{"formula": "MnAu2Cl8", "sg": "C2/c", "xc": "r²SCAN+U+rVV10", "field gradient Vzz (Mn) [×10²¹ V/m²]": 0.32, "field gradient's asymmetry (Mn)": 0.65, "quadrupole coupling size (Mn) [MHz]": 2.58, "highest NQR line (Mn) [MHz]": 0.723}
{"formula": "Pt₂Al₃", "sg": "P3̄m1, #164", "case": "substitutional Ta impurity at the Al site (6-fold site), 1 of 18 replaced", "xc": "r²SCAN", "substitution energy [eV]": 2.37}
{"formula": "Cs₂ScAgF₆", "sg": "Fm3̄m, #225", "xc": "r²SCAN+rVV10", "hole mass (harmonic mean over directions) [m_e]": 2.817}
{"formula": "Mg₂AlCr₃S₈", "sg": "R3̄m, #166", "xc": "r²SCAN", "Neel temperature [K]": 94, "mean field temperature [K]": 169, "Curie Weiss temperature [K]": 132, "magnon bandwidth [meV]": 48, "fastest magnon speed [km/s]": 2.9}